DFT results

At the r2SCAN+rVV10 with HSE06 band edges level, interstitial H in In3AlAs4 (P-43m) (in the growth that favours it most) shows a ΔE_f(q = +1) with the Fermi energy at the VBM of 1.17 eV and a ΔE_f(q = -1) with the Fermi energy at the VBM of 2.78 eV.
According to DFT-r2SCAN, monoclinic Sr3ZnAl3 (No. 12) (remark: metallic, and in good metals electrons carry most of the heat) has a B/G of 1.52, a v_l of 4.40 km/s, a transverse sound velocity of 2.61 km/s, an average elastic wave velocity v_m of 2.89 km/s, a Debye characteristic temperature of 279 K and a minimum lattice thermal conductivity of 0.56 W/mK.
At the r2SCAN shifted to the HSE06 gap level, Ba3SiO5 (I4/mcm) shows an ordinary refractive index at 589 nm of 1.87 and an index of refraction along c at a wavelength of 589 nm of 1.86.
According to DFT-r2SCAN, monoclinic Na2Cr2TaSe6 (No. 12) has a volume of 22.9 A^3/atom.
At the DFT-HSE06 level, the (110) surface of CrVO4-type TiPO4 (P termination above O, from the bulk band edges) shows a surface ionization potential (IP) of 6.75 eV.
At the r2SCAN+rVV10 level, the Cr (110)/LaScO3 (100) interface shows a metal–substrate distance of 1.41 angstrom.
According to DFT (LDA), the (100) surface of Pd2Ni (C2/m) (9.8 Å film) (remark: doubtful: it includes the strain energy of another functional's geometry) has a surface energy per unit area of 2.26 J/m^2.
According to DFT-r2SCAN, rhombohedral MgHfO3 (No. 161) (at 600 K) has a heat-carrier mean free path (median) of 30 nm, a κ-weighted median phonon speed of 3.2 km/s and a τ_median of heat-conducting phonons of 8.9 ps.
At the DFT-r2SCAN level, monoclinic Sc3Mg7 (No. 12) shows a 400–700 nm absorption cross section per volume of a sphere in water in the small-particle limit of 21 μm²/μm³ and a 700–1350 nm absorption cross section per volume of a sphere in water in the small-particle limit of 5.3 μm²/μm³.
At the DFT-r2SCAN level, trigonal Li2Al2Sb2O9 (No. 165) (no spin) shows a calculated band-gap energy of 3.35 eV.
According to DFT-HSE06, rhombohedral Ga4BP4Sb (No. 160) (at 12 GPa) has a volume of 18.0 A^3/atom.
At the r2SCAN+rVV10 level, monoclinic Ag3SbTe4 (No. 12) shows a volume of 26.2 A^3/atom.
At the r2SCAN+SOC level, tetragonal Ti2Pd2InSb (No. 122) shows an energy separation between the VBM and the split-off band of 0.090 eV, a magnitude of the valence-band spin splitting of 0.00 meV, an energy separation of the spin-split conduction bands of 8 meV and a linear spin-splitting coefficient of the conduction band of 0.19 eV Å.
According to r2SCAN+rVV10, monoclinic KInSe2 (No. 15) has a 46 component of the elastic stiffness tensor in Voigt notation of -0.4 GPa.
According to DFT-r2SCAN, rhombohedral La6BiO12 (No. 148) has a volumetric mass density of 6.51 g/cm³, a decomposition energy ΔE_d (compound minus competing phases) of 36 meV atom⁻¹, an E_coh of 6.28 eV atom⁻¹ and a DOS at the Fermi level of 0.51 per eV per atom.
According to DFT-r2SCAN, tetragonal Hf5Ru4Zn (No. 123) has an optical reflectivity R at 450 nm of 48 %, an optical reflectivity R at 550 nm of 52 %, an optical reflectivity R at 633 nm of 55 % and an optical reflectivity R at 650 nm of 55 %.
According to r2SCAN+SOC, p-type carriers in monoclinic Ag3PO4 (No. 15) (remark: The undoped crystal's own electrons and holes change the coefficient by 10 μV/K or more up to 10¹⁸ per cm³ at 600 K and up to 10¹⁹ at 900 K, and the second set's often at heavier doping and lower temperature too. Those values, of which some even have their sign reversed, hang on the gap, and on giving electrons and holes the same relaxation time. r2SCAN usually makes a gap too narrow. HSE06 gives these bands a gap of 1.76 eV) has a Seebeck coefficient S at T = 900 K and doping concentration 1e+18 cm⁻³ of -201 uV/K, a Seebeck coefficient S at T = 900 K and doping concentration 1e+19 cm⁻³ of 412 uV/K, a Seebeck coefficient S at T = 900 K and doping concentration 1e+20 cm⁻³ of 352 uV/K and a Seebeck coefficient S at T = 900 K and doping concentration 1e+21 cm⁻³ of 160 uV/K.
At the Boltzmann equation in r2SCAN level, triclinic Y4NiMn3O12 (No. 2) shows a coherence fraction κ_C/(κ_P + κ_C) at room temperature from r2SCAN BTE calculations of 9.83 % and an average phonon broadening relative to mode frequency at room temperature from the BTE with the r2SCAN functional of 1.93 %.
According to DFT-r2SCAN, rhombohedral BaSr2Pt7B2 (No. 166) has a bandgap calculated with spin–orbit coupling (SOC) of 0.00 eV.
According to PBEsol+DMFT at 600 K with a fixed double counting, orthorhombic MnFe4 (No. 69) has a magnetic-ion PDOS normalized to the total DOS at the poorer DMFT gap edge (0 when the gap is absent or determined by a wide band) of 0.00 % and a mean long-time local moment on manganese in dynamical mean-field theory of 2.74 μB.
According to DFT-HSE06, the (Si_N + C_N) complex in beta-Si3N4 (remark: the host may rearrange around C_N–Si_N(+4); C_N–Si_N(+4) may not be converged) has a net spin moment at charge +4 of 0 μB.
At the DFT-PBEsol level, tetragonal Cs2PbCl2At2 (No. 139) (-1% uniaxial strain along [110]) shows an E(ε) − E(0) of 0.296 meV atom⁻¹ and a σ (uniaxial, tension positive) of -0.218 GPa.
At the Boltzmann equation in PET-MAD, on a structure that the potential relaxed and DFT didn't level, orthorhombic AgInTeSe (No. 25) (temperature: 300) shows a directionally averaged lattice contribution to the thermal conductivity at room temperature (MLFF + BTE) of 1.73 W/mK, a BTE-calculated κ_latt in the direction of easiest heat flow at room temperature (ML interatomic potential) of 1.92 W/mK, a MLIP-BTE phonon thermal conductivity at room temperature, minimised over all directions of 1.44 W/mK, a ratio of κ_L along the most conductive direction to that along the least conductive at room temperature (Boltzmann transport, ML interatomic potential) of 1.34, an orientation-averaged phonon thermal conductivity at room temperature excluding phonon-isotope scattering (BTE with MLIP force constants) of 1.74 W/mK and a mean ratio of phonon linewidth to phonon frequency at room temperature from the Boltzmann equation with MLIP force constants of 4.54 %.
According to r2SCAN+rVV10, tetragonal GaSn2Bi (No. 123) has a modulus of elasticity in shear of 8.5 GPa, an elastic modulus of 24.2 GPa, a Poisson's coefficient ν of 0.42, a volumetric mass density of 8.15 g/cm³, a bulk modulus of 52.1 GPa and a universal anisotropy index (5G_V/G_R + K_V/K_R − 6) of 3.7.